Calculated properties

When SrZrN2(10-14) covered by Pt2Ge(10-10) is calculated with r²SCAN+rVV10 (remark: this method failed a lab check: work of separation), the work per unit area to separate the interface into two free surfaces is 1.96 J/m^2.